Calculated properties

Al3YO6, film with its surfaces parallel to the (100) planes, about 10 Å thick (on the ordered crystal's own axes), with In for the outermost Al / HSE06 (remark: doubtful: the cells may differ in a second way, such as a distortion that only some of them made, so their differences needn't come from the stated change) / calculated energy band gap: 2.99 eV
monoclinic Ti4Gd2O11(001) slab [C2/c], outermost layer 2 O, subsurface GdTiO / r2SCAN / displacement of surface oxygen atoms away from the middle of the slab: 0.03 Å
monoclinic PaKTe2Cl [P21/m] / r2SCAN+rVV10 / formation energy from the elements: -1.50 eV per atom
tetragonal Al4Ga3As7 [I-4m2] / mTASK / calculated smallest valence-to-conduction band gap at the same k-point: 2.428 eV
orthorhombic RhTiSi(100) slab [Pnma], 12.4 Å film / HSE06 / calculated energy band gap: 0.00 eV
monoclinic Zn2PdZr [P21/m] / r2SCAN / ε2 at 0.5 eV excluding the intraband (Drude) term: 78 / ε2 at 0.75 eV excluding the intraband (Drude) term: 47 / ε2 at 1 eV excluding the intraband (Drude) term: 38 / ε2 at 1.25 eV excluding the intraband (Drude) term: 29 / ε2 at 1.5 eV excluding the intraband (Drude) term: 23 / ε2 at 2 eV excluding the intraband (Drude) term: 20
strontianite (strontium carbonate) [Pnma] / B3LYP / formation energy from the elements: -2.44 eV per atom; vs expt.: formation enthalpy -1218.7 kJ/mol (strontianite, 298.15 K)
tetragonal Bi3Ba5F [I4/mcm] / r2SCAN+rVV10 / u_rms of Ba along c at 298 K: 0.145 Å / root-mean-square displacement of barium perpendicular to the c axis at 298 K: 0.137 Å / u_rms of Bi along c at 298 K: 0.126 Å / root-mean-square displacement of bismuth perpendicular to the c axis at 298 K: 0.117 Å / u_rms of F along c at 298 K: 0.114 Å / root-mean-square displacement of fluorine perpendicular to the c axis at 298 K: 0.133 Å
rhombohedral Sn2AuP [R-3m] / r2SCAN / DOS at EF with SOC: 0.31 per eV per atom
monoclinic barium gallate [C2] / r2SCAN / energy above the convex hull: 129 meV atom⁻¹ / atomisation energy per atom: 5.05 eV per atom / density: 4.65 g/cm3
orthorhombic SnPdZr(010) slab [Pnma], 6.8 Å film / PBEsol / surface energy: 1.65 J m⁻²
SrMg(CO3)2 [R-3] / r2SCAN+rVV10 / net magnetization: 0.00 μ_B/atom
orthorhombic Ru3Nd2Ge5 [Ibam] / r2SCAN / Nd 5d partial density of states at the Fermi level per eV per Nd atom: 0.14 / Ru 4d partial density of states at the Fermi level per eV per Ru atom: 0.23 / Ge 4s partial density of states at the Fermi level per eV per Ge atom: 0.010 / Ge 4p partial density of states at the Fermi level per eV per Ge atom: 0.091
Pt3Zn2Al [Cmmm] / HSE06 / lowest zone-center optical phonon frequency (negative if imaginary): -41.81 1/cm
orthorhombic GaCdPS [Pca21] / r2SCAN / calculated lowest direct bandgap: 1.86 eV
15R-barium manganite, neutral V_O center, site 18h at 0.15 0.85 0.6, O-rich / r2SCAN+U / ΔM_net: 0.0 μ_B
Sr3WO6 [P21/c], electrons / HSE06+SOC / highest power factor normalised by the relaxation time at 300 K with a Seebeck coefficient of magnitude no less than 100 microvolts per K: 7.8 ×10¹⁰ W/(m K² s)
double perovskite lanthanum magnesium titanate, V_O center, site 4e at 0.33 0.22 0.04 / r2SCAN with HSE06 band edges (remark: further charges may be stable) / (2+/+) level relative to the valence band maximum: 3.36 eV / (2+/+) level's depth below the conduction band minimum: 1.58 eV / (+/0) level relative to the valence band maximum: 4.00 eV / donor ionization energy (+/0): 0.94 eV
monoclinic Ag3GeCl2F6 [C2/m] / HSE06 / calculated energy gap for one spin direction: 3.82 eV
triclinic C12H10Cl2HgN2O4 [P-1] / r2SCAN+rVV10 / magnitude of the Cl quadrupole coupling constant: 16.6 MHz / frequency of the uppermost Cl NQR line: 8.50 MHz
orthorhombic mercury selenide [Pnma] / r2SCAN+rVV10 / incompressibility: 25 GPa; vs expt.: HgSe (zincblende, F-43m): bulk modulus 50 GPa
tetragonal SnHf2Sb3 [P-4m2] / r2SCAN / formation energy from the elements: -0.41 eV per atom
Ir0.75Pt0.25Ge [Pnma], random alloy / r2SCAN / volume: 15.8 Å³/atom
orthorhombic SnPd / r2SCAN / DOS at EF with SOC: 0.25 per eV per atom